First-principles data

With r2SCAN+U, we obtain for Mn$_2$MoO$_6$ (P312) a formation energy per atom of -1.9 eV per atom.
With r2SCAN+U+rVV10, we obtain for RbMnAuCl$_6$ (C2) a formation energy per atom of -1.2 eV per atom.